Simulation summary

Ti5Co4Cu (space group P4/mmm) by PBEsol => cell volume 129.4 Å³, number of atoms in the cell 10
VMo2 (space group P-3m1) by r2SCAN => cell volume 44.37 Å³, number of atoms in the cell 3
WMoGeSi3 (space group P4mm) by optB88-vdW => cell volume (6 atoms) 85.59 Å³, volume per atom 14.27 Å³
Li2IrSb (space group F-43m) by r2SCAN+rVV10 => cell volume 238.1 Å³, number of formula units Z 4
TbCuSb2 (space group P4/nmm) by r2SCAN => cell volume 182.9 Å³, number of formula units Z 2
wurtzite SiGe (space group P6_3mc) by r2SCAN => cell volume 85.57 Å³, number of formula units Z 2, volume per atom 21.39 Å³
RuRh2Pt (space group I-4m2) by PBEsol => cell volume (8 atoms) 110.4 Å³
Mg2ZnO3 (space group P-3m1) by MACE-MPA-0 (machine-learned potential) => cell volume 58.97 Å³, number of formula units Z 1
Rb2CsKAg4Se4 (space group C2/m) by PET-OMat-S (machine-learned potential) => cell volume 749.6 Å³, number of formula units Z 2
Ta (space group Im-3m) by PBEsol => cell volume 35.36 Å³, number of atoms in the cell 2
Ti3AsO2 (space group P-3m1) by r2SCAN => cell volume (6 atoms) 71.56 Å³
Te2P2Se (space group R-3m) by MACE-MPA-0+D3(BJ) (machine-learned potential) => cell volume (hexagonal axes) 348.3 Å³, number of formula units Z 3, volume per atom 23.22 Å³
SrTcCl6 (space group R-3) by r2SCAN+rVV10 => cell volume (hexagonal axes, 24 atoms) 625.9 Å³
CoO(OH) (space group Pmn21) by r2SCAN+rVV10 => cell volume (Z = 4) 107.8 Å³
Pb3C2Sn (space group C222_1) by PBEsol => cell volume 590.6 Å³, number of atoms in the cell 24
Pb4BiMn5Te10 (space group C2/m) by r2SCAN+rVV10 => cell volume (40 atoms) 1156 Å³, volume per atom 28.90 Å³